Simulation summary

| formula | symmetry | system | method | remark | result |
|---|---|---|---|---|---|
| Na2Sb4O7 | C2/c | antimony-site vanadium, site 8f at 0.21 0.43 0.28 | DD-RSH-CAM | - | (+1/+2) double donor level below the conduction band 3.88 eV; (0/+1) donor level above the valence band 2.07 eV; (0/+1) donor level below the conduction band 3.13 eV; (-1/0) acceptor level above the valence band 3.77 eV; (-1/0) acceptor level below the conduction band 1.43 eV |
| tetragonal rutile tin(IV) oxide | - | oxygen-site fluorine (F_O) | DD-RSH-CAM | further charges may be stable | (0/+1) donor level below the conduction band 0.03 eV |
| hexagonal zinc metatitanate | - | titanium-site niobium (Nb_Ti) | r2SCAN with HSE06 band edges | - | (0/+1) donor level below the conduction band 0.78 eV |
| Ag2MgGeO4 | I-4 | F on O's site | r2SCAN with HSE06 band edges | - | (0/+1) donor level below the conduction band 0.05 eV |
| high-temperature barium metasilicate | - | silicon-site iron (Fe_Si) | r2SCAN with HSE06 band edges | - | (+1/+2) double donor level below the conduction band 5.88 eV; (0/+1) donor level above the valence band 1.37 eV; (0/+1) donor level below the conduction band 5.01 eV; (-1/0) acceptor level above the valence band 2.65 eV; (-1/0) acceptor level below the conduction band 3.72 eV |
| BaSiF6 | R-3m | Cr on Si's site | r2SCAN with HSE06 band edges | - | (+1/+2) double donor level below the conduction band 9.95 eV; (0/+1) donor level above the valence band 1.75 eV; (0/+1) donor level below the conduction band 8.41 eV; (-1/0) acceptor level above the valence band 3.94 eV; (-1/0) acceptor level below the conduction band 6.23 eV |
| monoclinic gallia | - | titanium in an interstitial position (Ti_i) | r2SCAN with HSE06 band edges | further charges may be stable | (0/+1) donor level below the conduction band 0.03 eV |
| Ca2MgWO6 | P21/c | W vacancy | r2SCAN with HSE06 band edges | further charges may be stable | (+3/+4) transition level below the conduction band 4.17 eV; (+2/+3) triple donor level above the valence band 1.17 eV; (+2/+3) triple donor level below the conduction band 3.68 eV; (0/+2) transition level above the valence band 2.24 eV; (0/+2) transition level below the conduction band 2.61 eV |